DFT results

| compound | symmetry | theory | peak directionally averaged thermoelectric power factor for electrons, predicted by a model fit to full matrix elements [μW/(cm K²)] |
|---|---|---|---|
| diyttrium tritelluride (Y₂Te₃) | Immm, no. 71 | a model fitted to full electron-phonon transport (PBEsol, on bands fitted to HSE06's) | 8.0 |
| BaHfN₂ | P4/nmm, no. 129 | a model fitted to full electron-phonon transport (PBEsol, on bands fitted to HSE06's) | 6.4 |
| aluminium nitride (AlN) | F4̄3m, no. 216 | a model fitted to full electron-phonon transport (PBEsol, on bands fitted to HSE06's) | 54 |